Compound, Symmetry, Method, "ω_LO,max [cm⁻¹]"
orthorhombic GaSbO₄, Cmmm, DFT-r2SCAN, 796
orthorhombic CaCuO₂, Cmmm, PBEsol+U, 589
LiBeN2H5F4, Pna21, DFT-r2SCAN, 3510
Ba3MnSb2O9, C2/c, r²SCAN+U and HSE06, 722
C5H12CdCl3N, Cc, r²SCAN and r²SCAN+rVV10, 3355
Ruddlesden–Popper NaPrTiO₄, -, DFT-r2SCAN, 916
rhombohedral Zn₃TeO₆, R3, DFT-r2SCAN, 714
orthorhombic ZnCrTiS₄, Imma, r²SCAN+U and HSE06, 409
CrVO4-type InPO₄, -, DFT-r2SCAN, 1202
rhombohedral NiTiO₃, R3c, r²SCAN+U and HSE06, 802
orthorhombic MnTiSb₂O₈, Cmmm, r²SCAN+U and HSE06, 831
rhombohedral ScSiSe₃, R3̄, r²SCAN and r²SCAN+rVV10, 438
HgBeTe2, P-4m2, r²SCAN and r²SCAN+rVV10, 452
rhombohedral Mo₂O₃, R3̄c, r²SCAN+U and HSE06, 655
Ag2MgP2S6, C2/c, DFT-r2SCAN, 582
triclinic NaBrO₂·3H₂O, P1̄, r²SCAN and r²SCAN+rVV10, 3579
orthorhombic Re₂O₅(SO₄)₂, Pba2, r²SCAN and r²SCAN+rVV10, 1405
SnSb2Se5, P1, r²SCAN and r²SCAN+rVV10, 252
tetragonal HgCdS₂, I4̄2d, r²SCAN and r²SCAN+rVV10, 294
tetragonal CrGeSbO₆, P4₂nm, r²SCAN+U and HSE06, 808
monoclinic Pr₃Si₂S₈Br, C2/c, DFT-r2SCAN, 577
CuAu-type CuInTe₂, -, r²SCAN and r²SCAN+rVV10, 192
rhombohedral Sr₄CoO₆, R3̄c, r²SCAN+U and HSE06, 564
triclinic ZnGeF₄, P1̄, r²SCAN and r²SCAN+rVV10, 604